ZrNbZn [No. 107] | HSE06 | lowest optical-branch frequency at the BZ center (negative for an imaginary mode): 101.6 cm-1
Ca₂PoTe [No. 123] | r2SCAN+D4 | volume per atom: 33.4 A^3/atom
Ni₄CuZn₅ [No. 123] | r2SCAN | B0: 161 GPa
BaGaIrO₆ [No. 149] | r2SCAN | Ga quadrupolar coupling constant CQ (absolute value): 25.6 MHz | frequency of the uppermost Ga NQR line: 12.9 MHz | EFG Vzz (O): 9.40 ×10²¹ V/m² | EFG asymmetry parameter η at the O site: 0.29 | O quadrupolar coupling constant CQ (absolute value): 5.82 MHz | frequency of the uppermost O NQR line: 1.72 MHz
Cu₅AuZn₇ [No. 44] | r2SCAN | bare plasma frequency ωpl: 6.10 eV | rms band velocity at the Fermi level: 9.01 ×10⁵ m/s | product of electrical resistivity ρ and carrier mean free path λ: 12.4 ×10⁻¹⁶ Ω m² | minimum plasma frequency: 5.73 eV | highest plasma frequency ωp in any direction: 6.28 eV | ρ0λ along the best axis: 11.7 ×10⁻¹⁶ Ω m²
LaCu2GaAl [P4/nmm] | r2SCAN | calculated band-gap energy: 0.00 eV
Ca₂Rh₂Cu [No. 71] | r2SCAN | ρλ figure of merit along the worst transport axis: 49.7 ×10⁻¹⁶ Ω m²
Ru2Ni3PtAl6 [P4/mmm], Ge substituting for Al (site 1 of 3), 4.17% Ge | HSE06 | density of states within about 0.4 eV of the Fermi energy: 0.241 states/eV per atom
AgAuSn4 [P2/m] | r2SCAN | Re εr at 633 nm wavelength: -24 | imaginary part of the dielectric function at 633 nm: 15
FeScIn₂O₆ [No. 146] | r2SCAN+U (remark: without LO-TO splitting) | highest-frequency Γ mode without LO–TO splitting: 640 cm-1
BaCa₃Cu [No. 221] | r2SCAN | occupation n_5p per Ba atom: 6.0 | occupied Ba 5p band center relative to the Fermi level: -14.75 eV | occupation n_3d per Cu atom: 9.9 | occupied Cu 3d band center relative to the Fermi level: -3.10 eV
AgTeSe2 [Pmn21] | r2SCAN+rVV10 | Re εr at 633 nm wavelength: 8.5 | imaginary part of the dielectric function at 633 nm: 6.5